Calculated properties

[r²SCAN] rhombohedral barium titanate, at 10 GPa: polycrystalline shear modulus in the Voigt-Reuss-Hill approximation = 137.1 GPa, polycrystalline Young's modulus (Hill) = 341.5 GPa, ν_VRH = 0.246, longitudinal wave speed cL in a polycrystal = 7.989 km s⁻¹, shear sound speed (polycrystalline) = 4.639 km s⁻¹, Debye characteristic temperature from elastic data = 666.5 K [lab value: BaTiO3 (P4mm) at ambient pressure: Young's modulus 110 GPa (298 K, poled ceramic), longitudinal speed of sound 5.3 km/s (piezoelectric transducer material), transverse speed of sound 3160 m/s (298 K, poled ceramic, constant D); BaTiO3 (tetragonal, P4mm) at ambient pressure: shear modulus 67 GPa (293 K, polycrystal average from single-crystal data), Poisson's ratio 0.332 (polycrystal, 293 K, isotropic average from single-crystal data)]